{"compound": "LaInTeO6", "space_group": "P312, #149", "method": "r2SCAN", "La 5d PDOS per atom integrated over occupied states": 1.0, "lanthanum 5d band centre (filled states only, valence band top at zero) [eV]": -2.51, "La 4f PDOS per atom integrated over occupied states": 0.2, "lanthanum 4f band centre (filled states only, valence band top at zero) [eV]": -1.48, "In 5s PDOS per atom integrated over occupied states": 0.5, "indium 5s band centre (filled states only, valence band top at zero) [eV]": -4.57}